At the r2SCAN meta-GGA level, CaPt<sub>5</sub>As (space group R-3) shows an energy above hull of 26 meV/atom, a cohesive energy of 5.36 eV/atom, a states at Fermi level of 0.55 per eV per atom, an unenhanced Sommerfeld coefficient of 9.10 mJ/(mol K²), a density of 14.9 g/cm³ and a formation energy with spin-orbit coupling of -0.564 eV/atom.